Simulation summary

| crystal | symmetry | theory | remark | total magnetic moment per formula unit [μB] |
|---|---|---|---|---|
| Na3PuV2Se6 | C2/m | r2SCAN | - | 9.0 |
| inverse trirutile WV2O6 | - | r2SCAN | other calculations of this phase find no net moment | 4.00 |
| CuMgInTe3 | Cm | r2SCAN | - | 0.00 |
| CaLa3Mg5 | Immm | r2SCAN | the magnetic order is undecided | 0.94 |
| Na2AgFeF6 | Fm-3m | r2SCAN+U | - | 0.00 |
| ZnIn2SnO6 | Pna21 | r2SCAN+rVV10 | - | 0.00 |
| manganese aluminum boride MAB phase | Cmmm | PBEsol | other calculations of this phase find no net moment | 0.69 |
| BaLaCuS3 | Cmcm | PBE | - | 0.00 |
| CaNbPt | F-43m | r2SCAN | - | 0.00 |
| LaCuGaGe2 | I4mm | LDA | - | 0.00 |
| NbMoO5Cl | Cm | r2SCAN+rVV10 | - | 0.00 |
| La3BiN | Pm-3m | r2SCAN+rVV10 | - | 0.00 |
| ErFe2Ge2 | I4/mmm | r2SCAN | 4f moments left out | 5.27 |
| Mg2Cd2ZnCuO6 | Cm | PBEsol | another spin order may be lower | 1.01 |
| Mg3Mn4O8 | R-3m | r2SCAN+rVV10 | - | 0.00 |
| sodium bismuthate (NaBiO3) | C2/m | r2SCAN+rVV10 | - | 0.00 |
| MoVS4 | P-6m2 | optB88-vdW | - | 0.74 |
| AgCrP2S6 | P2/c | r2SCAN+rVV10 | not the ground state | 3.00 |
| HAs3O8 | P1 | r2SCAN+D4 | - | 0.00 |
| RbAgUTe3 | Cmcm | r2SCAN+rVV10 | - | 0.00 |
| PdRuFe4 | Cmme | LDA | another spin order may be lower | 11.28 |
| CsMnSb | P4/nmm | PBEsol | - | 0.00 |
| CaRhAl | Cmcm | r2SCAN | - | 0.00 |
| Hf4Nb8InSi12Sb8Te4 | Cmmm | r2SCAN+rVV10 | - | 0.00 |